First-principles data

LDA (VWN) gives AlGa2 (#12) a DOS near EF (about ±0.2 eV) of 0.379 states/eV per atom and an avg. Fermi velocity vF of 12.27 10⁵ m/s. r2SCAN gives La2N2Te (#15) a shear modulus μ of 43.0 GPa, a Young's modulus of 108 GPa, a Poisson coefficient of 0.25, a density ρ of 6.53 g/cc, an inverse volume compressibility of 70.3 GPa and a universal elastic anisotropy index of 0.53.